1. YbP (Fm-3m): optB86b-vdW spin moment of Yb 0.00 μB; vs measured: ordered moment = 0.79 μB (for Yb)